DFT results

| compound | symmetry | system | functional | remark | result |
|---|---|---|---|---|---|
| Cd3S2Se | Immm | - | DFT (PBEsol) | - | cell volume per atom 20.6 Å3/atom |
| huntite-type YbAl$_{3}$(BO$_{3}$)$_{4}$ | - | at T = 300 K | r2SCAN meta-GGA | - | 50% thermal conductivity accumulation frequency at 100 nm grain size 159 cm⁻¹; 90% thermal conductivity accumulation frequency at 100 nm grain size 349 cm⁻¹ |
| Tl$_{2}$Sr$_{3}$I$_{8}$ | C2/m | - | HSE06 hybrid DFT | - | calculated electronic band gap 4.37 eV |
| inverse perovskite Tb$_{3}$InN | - | (111) face, top layer half a plane of N, then Tb$_{3}$In | r2SCAN meta-GGA | - | direction-averaged surface stress (tensile positive) 0.5 N/m |
| spinel MgRh$_{2}$O$_{4}$ | Fd-3m | at T = 600 K | r2SCAN meta-GGA | - | lattice thermal conductivity (k$_{L}$) 22 W/(m·K); lattice thermal conductivity without isotope scattering 22 W/(m·K); κ$_{L}$ at 100 nm grain size 12 W/(m·K); lattice thermal diffusivity 6.6 mm²/s; C$_{V}$/V 3.41 MJ/(m³ K); heat-capacity-weighted anharmonic phonon linewidth as a percentage of frequency 1.1 |
| Fm-3m Co(100) on Fm-3m HfN(100) | - | - | r²SCAN+rVV10 | - | work of separation per unit area 3.01 J/m^2; minimum distance across the interface d$_{min}$ 2.13 Å; contact potential 2.18 eV |
| Sr$_{2}$ZnBiAs | Cmc2$_{1}$ | - | HSEsol | - | calculated electronic band gap 0.55 eV |
| Li$_{2}$Mn(O$_{2}$)$_{3}$ | R-3 | - | r²SCAN+U | - | net spin moment 0.00 μB/atom |
| ZnSc$_{2}$O$_{4}$ spinel | - | Dy on the Sc site ($\mathrm{Dy_{Sc}}$) | r²SCAN with HSE06 band edges | - | PL FWHM (300 K, electron capture, initial charge +1) 0.55 eV |
| 2H-CuAlO$_{2}$ | - | under biaxial strain of +2% in the (11-20) plane, other dimensions fixed | DD-RSH-CAM | - | calculated electronic band gap 3.97 eV |
| CuGa5S8 | P-42m | - | r2SCAN meta-GGA | - | ordinary index of refraction n$_{o}$ (E ⊥ c) 2.459; n$_{c}$ 2.523 |
| G-phase MnAl$_{12}$ | - | single iridium impurity atom | r2SCAN meta-GGA | it replaces Mn; with a chemical potential of -0.93 eV for the replaced atom | solution energy relative to the elemental solute -2.46 eV |
| CaMgZn$_{2}$H$_{8}$ | P-3 | - | r2SCAN meta-GGA | - | DOS effective mass m$_{d}$* of the conduction band 3.3 mₑ; effective density of states in the conduction band at room temperature 1.5e+20 per cm³; energy separation between the two lowest conduction bands 0.00 eV; hole mass 1.2 mₑ; hole density-of-states effective mass 4.2 mₑ; 300 K effective density of valence-band states N$_{V}$ 2.1e+20 per cm³ |
| CePt$_{2}$In | P6$_{3}$/mmc | - | r2SCAN meta-GGA | - | cell volume per atom 21.2 Å3/atom |
| CaYPd$_{5}$As$_{2}$ | P4/mmm | - | r2SCAN meta-GGA | - | per-atom electron population of the occupied Y(4d) states 1.9; Y 4d-band center vs. E$_{F}$ (occupied states) -3.15 eV; per-atom electron population of the occupied Pd(4d) states 9.4; Pd 4d-band center vs. E$_{F}$ (occupied states) -3.20 eV; per-atom electron population of the occupied As(4s) states 1.5; As 4s-band center vs. E$_{F}$ (occupied states) -12.45 eV |
| CdSb2 | I4122 | - | TASK | - | calculated electronic band gap 0.41 eV |
| NH4FePO4·H2O | Pc | - | r²SCAN+U+rVV10 and HSE06 | - | highest figure of merit for piezoelectric energy harvesting 2.6 GPa |
| TlBr | Cmcm | holes | HSE06 + spin-orbit coupling | - | thermoelectric power (TEP) at 600 K with doping of 1e+18 per cubic centimetre 549 μV/K; thermoelectric power (TEP) at 600 K with doping of 1e+19 per cubic centimetre 352 μV/K; thermoelectric power (TEP) at 600 K with doping of 1e+20 per cubic centimetre 174 μV/K; thermoelectric power (TEP) at 600 K with doping of 1e+21 per cubic centimetre 77 μV/K |
| RbSmO$_{2}$(0001) with a MgCl$_{2}$(0001) overlayer | - | - | r²SCAN+rVV10 with HSE06 band edges | 4f levels left out | VBM of MgCl$_{2}$ relative to RbSmO$_{2}$ -6.33 eV; CBM of MgCl$_{2}$ relative to RbSmO$_{2}$ -4.21 eV |
| Mg$_{16}$AuZn$_{12}$ | Cm | - | r2SCAN meta-GGA | - | density of states at the Fermi energy including spin-orbit interaction 0.31 per eV per atom |
| Mn$_{2}$In$_{9}$ | P2$_{1}$/c | - | r2SCAN meta-GGA | - | net spin moment 0.00 μB/atom |
| Au$_{2}$ZnGa$_{2}$ | P-3m1 | cell parameters taken from Pt$_{2}$ZnGa$_{2}$ | MACE-MPA-0 (machine-learned potential) | without LO-TO splitting | highest-frequency Γ mode without LO–TO splitting 239 cm⁻¹ |
| LaZnSi | P6$_{3}$/mmc | - | PET-OMat-S (machine-learned potential) | - | minimum optical phonon frequency ω$_{min}$ at the Γ point (imaginary modes negative) 87.19 cm⁻¹ |
| Ga$_{3}$AlSb$_{3}$As | Cm | - | r2SCAN meta-GGA | - | direction-averaged hole mass m$_{h}$ (harmonic mean) 0.114 mₑ; maximum phonon frequency at Γ (simulation cell) 333.7 cm⁻¹ |
| Ga$_{2}$Al$_{2}$As$_{3}$Sb | C2 | under biaxial strain of -2% in the (001) plane | HISS | - | minimum optical phonon frequency ω$_{min}$ at the Γ point (imaginary modes negative) 84.80 cm⁻¹ |
| TaNb$_{3}$V$_{8}$ | P3m1 | - | r2SCAN meta-GGA | - | resistivity × MFP, worst axis 21.4 ×10⁻¹⁶ Ω m² |
| TaNb$_{2}$Mo$_{2}$Rh | I4mm | - | PET-OMAD-S (machine-learned potential) | - | minimum optical phonon frequency ω$_{min}$ at the Γ point (imaginary modes negative) 72.13 cm⁻¹ |
| SrFe$_{2}$(P$_{2}$O$_{7}$)$_{2}$ | P-1 | at T = 300 K | r²SCAN+U | - | third-order force as a percentage of the second-order force for classical thermal displacements 13; 100 × τ$_{4ph}$⁻¹/τ$_{total}$⁻¹ for heat-carrying modes 14; wave-like tunneling share of κ$_{L}$ in percent 15 |
| La$_{5}$Ge$_{2}$As | I4/mcm | - | r2SCAN meta-GGA | - | G 25.9 GPa; elastic modulus 65.1 GPa; Poisson ratio 0.26; D$_{calc}$ 6.61 g cm⁻³; bulk modulus (K) 44.1 GPa; elastic anisotropy (universal index) 0.28 |
| Sc$_{2}$FePd | P4/mmm | - | HISS | - | minimum optical phonon frequency ω$_{min}$ at the Γ point (imaginary modes negative) 148.6 cm⁻¹ |
| C$_{12}$H$_{13}$IN$_{2}$O$_{4}$ | P2$_{1}$ | - | r²SCAN+rVV10 | - | m$_{h}$* along a 1.1 mₑ; out-of-plane hole effective mass (⊥ ab) 20 mₑ |
| Sc8Co2In | Imm2 | - | r2SCAN meta-GGA | - | compression modulus 69 GPa |